CoP3 (space group Im-3) was studied in DFT (r2SCAN), where its unit cell volume (32 atoms) equals 454.1 Å³.
orthorhombic LiAg₂₄Ca₇F₄₈ (space group Cmm2) was studied in DFT (r2SCAN), where its conventional cell volume equals 2514 Å³ and its number of atoms in the cell equals 160.
Within DFT-PBE, monoclinic In₂GaAlSb₄ (space group Cm) is found to have a conventional cell volume of 530.6 Å³, a number of atoms in the cell of 16 and a volume per atom of 33.16 Å³.
Within DFT (r2SCAN), tetragonal Nb₄TiMo₃ (space group P4/mmm) is found to have a volume of the unit cell of 135.1 Å³, a number of formula units Z of 1 and a volume per atom of 16.88 Å³.
Na3MnH6 (space group R-3) was studied in DFT (r2SCAN), where its conventional cell volume (hexagonal axes, Z = 3) equals 318.6 Å³.
RbPaOBr4 (space group C2/m) was studied in r²SCAN+rVV10, where its conventional cell volume equals 435.3 Å³ and its number of formula units Z equals 2.
tetragonal Li₉Zn₉Pb₂ (space group I4̄) was studied in DFT (r2SCAN), where its volume of the unit cell (40 atoms) equals 619.6 Å³.
Within DFT (r2SCAN), Bi₂Os₂O₇ pyrochlore is found to have a cell volume of 1118 Å³ and a number of atoms in the cell of 88.
tetragonal BaPdSnSi₂ (space group I4mm) was studied in WC, where its unit-cell volume (10 atoms) equals 219.9 Å³.
Within PET-MAD-S 1.6+D3(BJ) (machine-learned potential), rhombohedral KBiS₂ (space group R3̄m) is found to have a volume of the unit cell (hexagonal axes) of 321.8 Å³, a number of atoms in the cell of 12 and a volume per atom of 26.81 Å³.
Within DFT (r2SCAN), rhombohedral LiBaLaMoO₆ (space group R3) is found to have a volume of the conventional unit cell (hexagonal axes, 30 atoms) of 387.0 Å³.
tetragonal CaLa₃In₄ (space group I4mm) was studied in DFT-PBEsol, where its cell volume V (Z = 2) equals 459.3 Å³ and its volume per atom equals 28.71 Å³.
monoclinic Ag₈Al (space group C2/m) was studied in DFT-PBEsol (remark: doubtful), where its unit cell volume equals 296.8 Å³ and its number of atoms in the cell equals 18.
Within DFT (r2SCAN), orthorhombic W₂CSi (space group Pmm2) is found to have a unit cell volume (Z = 1) of 52.29 Å³ and a volume per atom of 13.07 Å³.
Within rVV10, hexagonal RePtMo₂S₈ (space group P6̄m2) is found to have a unit cell volume of 227.3 Å³ and a number of atoms in the cell of 12.
tetragonal MoOs₅Si₄ (space group P4mm) was studied in DFT (r2SCAN), where its volume of the unit cell equals 131.2 Å³, its number of atoms in the cell equals 10 and its volume per atom equals 13.12 Å³.